Calculated properties

crystal  space group  method  result
CaHfS3  Pnma  GGA-PBEsol  conventional cell volume 415.1 Å³; number of atoms in the cell 20
KAg2SnF8  P2/m  r²SCAN  conventional cell volume (Z = 1) 185.6 Å³